With DFT-r2SCAN, we obtain for KNiPaS3 (Cmcm) a volume of the unit cell (24 atoms) of 548.4 Å³.
With r²SCAN+rVV10, we obtain for LuCdAsSe (P3m1) a conventional cell volume of 101.6 Å³, a number of formula units Z of 1 and a volume per atom of 25.40 Å³.
With DFT-r2SCAN, we obtain for Mg2BiAsO6 (Cmcm) a unit cell volume (40 atoms) of 523.2 Å³.
With PET-OMat-S (machine-learned potential), we obtain for mercury(II) molybdate (HgMoO4) (C2/c) a volume of the unit cell (Z = 4) of 354.6 Å³ and a volume per atom of 14.77 Å³.
Calculations on Nb4AlC2 (Cmcm) with DFT-r2SCAN yield a unit cell volume (28 atoms) of 393.1 Å³.
Calculations on Pt4Cd2InGa (P4/mmm) with DFT-r2SCAN yield a unit cell volume of 266.6 Å³ and a number of formula units Z of 2.
Calculations on Ni3Zn (Cmmm) with DFT-r2SCAN yield a cell volume of 88.00 Å³ and a number of atoms in the cell of 8.
Calculations on calcium cyanamide (CaCN2) (P6_3/mmc) with DFT-r2SCAN yield a cell volume (8 atoms) of 115.9 Å³.
Calculations on ZnInAlSeTe3 (P1) with vdW-DF2 yield a conventional cell volume (Z = 1) of 239.1 Å³.
With r²SCAN+D4, we obtain for Cu3CdSeI3 (P-3m1) a unit cell volume (Z = 2) of 436.5 Å³.
Calculations on ScGaN2 (Imma) with PET-OMAD-S (machine-learned potential) yield a volume of the unit cell of 331.7 Å³ and a number of formula units Z of 8.
Calculations on NiIrCu6 (P4/mmm) with SOGGA yield a volume of the conventional unit cell (8 atoms) of 92.08 Å³ and a volume per atom of 11.51 Å³.
Calculations on KNaNpO3 (P-1) with DFT-r2SCAN yield a volume of the unit cell of 568.4 Å³ and a number of atoms in the cell of 36.
With DFT-PBEsol, we obtain for Hf2MnIr2NiAl2 (P-4m2) a unit cell volume of 116.4 Å³ and a number of formula units Z of 1.
With DFT-PBEsol, we obtain for Tl2PbMo2O8 (R-3m) a cell volume (hexagonal axes, Z = 3) of 669.1 Å³.
With DFT-PBE, we obtain for ZrSnSi2O8 (Cm) a volume of the conventional unit cell of 549.5 Å³ and a number of formula units Z of 2.
With MACE-MPA-0 (machine-learned potential), we obtain for Mg2ScPt9 (R-3m) a unit cell volume (hexagonal axes) of 632.3 Å³ and a number of formula units Z of 3.
With vdW-DF-cx, we obtain for Li2ClBr (I-42d) a cell volume of 378.7 Å³, a number of formula units Z of 4 and a volume per atom of 23.67 Å³.
With EAM (force field), we obtain for Au4Ag (Immm) a unit cell volume (Z = 2) of 168.7 Å³.
Calculations on dizirconium silicide (Zr2Si) (I4/mcm) with DFT-PBEsol yield a conventional cell volume (Z = 4) of 226.2 Å³.
Calculations on O3-NaScO2 with PET-OMat-S (machine-learned potential) yield a unit cell volume (hexagonal axes) of 144.3 Å³ and a number of formula units Z of 3.
With DFT-r2SCAN, we obtain for Mg13Ni2Sn2 (Immm) a volume of the unit cell of 711.6 Å³ and a number of formula units Z of 2.
Calculations on Al4PAs2Sb (R3m) with GFN1-xTB (tight binding) yield a unit cell volume (hexagonal axes, 24 atoms) of 537.2 Å³.
With PET-MAD-S 1.6+D3(BJ) (machine-learned potential), we obtain for Cd3HgS2Te2 (P3m1) a cell volume V of 237.0 Å³ and a number of formula units Z of 1.
Calculations on Zr2Ir (I4/mcm) with DFT-r2SCAN yield a volume of the conventional unit cell (12 atoms) of 244.3 Å³ and a volume per atom of 20.36 Å³.
With PET-OMAD-S+D3(BJ) (machine-learned potential), we obtain for Mg2CdZnS4 (I-42m) a unit cell volume of 344.3 Å³, a number of atoms in the cell of 16 and a volume per atom of 21.52 Å³.
Calculations on LiSbTe2 (R3m) with PET-OMat-S (machine-learned potential) yield a cell volume V (hexagonal axes) of 444.5 Å³ and a number of formula units Z of 3.
With DFT-PBE, we obtain for AgScSe2 (I4_1/amd) a cell volume of 363.1 Å³ and a number of formula units Z of 4.
Calculations on Au2ZnAl2 (Pmmn) with r²SCAN+D3(BJ) yield a volume of the unit cell (Z = 2) of 169.2 Å³.
Calculations on LaRhSn (P-62m) with DFT-r2SCAN yield a cell volume V of 207.3 Å³ and a number of atoms in the cell of 9.
With DFT-r2SCAN, we obtain for CsAg3S2 (R-3m) a unit cell volume (hexagonal axes) of 616.0 Å³ and a number of formula units Z of 3.
Calculations on gallium oxide (Ga2O3) (Cc) with DFT-PBE yield a unit cell volume (Z = 4) of 280.7 Å³.